{"formula": "Y4Mn3Al5", "sg": "P-6m2", "xc": "r2SCAN", "volume of the conventional unit cell [Å³]": 241.9, "number of formula units Z": 1}
{"formula": "Ti2RhGe2", "sg": "P4/mbm", "xc": "r2SCAN", "unit cell volume (10 atoms) [Å³]": 154.7}
{"formula": "MgBi2F8", "sg": "C2/m", "xc": "rVV10", "volume of the conventional unit cell [Å³]": 320.4, "number of formula units Z": 2, "volume per atom [Å³]": 14.56}
{"formula": "TiRuAs", "sg": "Ima2", "xc": "r2SCAN", "conventional cell volume (Z = 12) [Å³]": 533.9}
{"formula": "CuAu-ordered Ga2PAs", "xc": "revPBE", "unit cell volume (4 atoms) [Å³]": 92.08, "volume per atom [Å³]": 23.02}
{"formula": "Eu2OsH6", "sg": "I4/mmm", "xc": "r2SCAN", "unit cell volume [Å³]": 241.7, "number of atoms in the cell": 18, "volume per atom [Å³]": 13.43}
{"formula": "ScB6N7", "sg": "Fmm2", "xc": "r2SCAN+D3(BJ)", "unit cell volume (Z = 4) [Å³]": 518.4, "volume per atom [Å³]": 9.257}
{"formula": "Zr4TaGa2C3", "sg": "R3m", "xc": "PBE", "volume of the conventional unit cell (hexagonal axes, Z = 3) [Å³]": 472.8}
{"formula": "HfPd6Sn", "sg": "P4/mmm", "xc": "PBEsol", "unit cell volume (8 atoms) [Å³]": 124.8}
{"formula": "MgCd2SnO4", "sg": "P3m1", "xc": "r2SCAN", "volume of the unit cell [Å³]": 126.8, "number of formula units Z": 1}
{"formula": "NaInF4", "sg": "R-3m", "xc": "PBEsol", "unit cell volume (hexagonal axes) [Å³]": 230.2, "number of atoms in the cell": 18}
{"formula": "In2B4P3Sb3", "sg": "P3m1", "xc": "rVV10", "volume of the conventional unit cell (12 atoms) [Å³]": 241.2, "volume per atom [Å³]": 20.10}
{"formula": "MgCdTe2", "sg": "Pmc2_1", "xc": "HSE06", "unit cell volume (8 atoms) [Å³]": 276.0, "volume per atom [Å³]": 34.51}
{"formula": "KH2N", "sg": "P4_2/ncm", "xc": "PBEsol", "volume of the unit cell [Å³]": 198.1, "number of formula units Z": 4}
{"formula": "CsCl-type YCu", "xc": "PBEsol", "unit cell volume [Å³]": 40.13, "number of formula units Z": 1}
{"formula": "In2Te3", "sg": "P2_1", "xc": "r2SCAN+rVV10", "cell volume [Å³]": 379.8, "number of atoms in the cell": 10}
{"formula": "A15 Ta3Ge", "xc": "optB88-vdW", "conventional cell volume [Å³]": 139.0, "number of atoms in the cell": 8}
{"formula": "CsMo3S3", "sg": "P63/m", "xc": "PBEsol", "cell volume V [Å³]": 325.0, "number of atoms in the cell": 14}
{"formula": "CsLiMn2As2", "sg": "P4/nmm", "xc": "r2SCAN+rVV10", "unit cell volume [Å³]": 275.9, "number of atoms in the cell": 12}
{"formula": "HfZr3O8", "sg": "Amm2", "xc": "PET-OMat-S (machine-learned potential)", "volume of the conventional unit cell [Å³]": 275.5, "number of formula units Z": 2, "volume per atom [Å³]": 11.48}
{"formula": "GaAl2PAs2", "sg": "Cm", "xc": "PBEsol", "conventional cell volume (Z = 2) [Å³]": 263.2}
{"formula": "CrIr3", "sg": "Pm-3m", "xc": "LDA", "cell volume V [Å³]": 52.73, "number of formula units Z": 1}
{"formula": "BaCaAs2", "sg": "P-6m2", "xc": "HSEsol+SOC", "unit cell volume [Å³]": 122.1, "number of formula units Z": 1, "volume per atom [Å³]": 30.53}
{"formula": "Mg3Y2Sc", "sg": "P4/mmm", "xc": "PBEsol", "unit cell volume [Å³]": 151.6, "number of formula units Z": 1, "volume per atom [Å³]": 25.26}